Calculated properties

Ba3CrTa2O9 (C2/m) by r2SCAN+U => Curie–Weiss temperature -58 K